Calculated properties

DFT (PBEsol) predicts that Mo6NbV in Amm2 has a volume of the unit cell (Z = 2) of 244.2 Å³.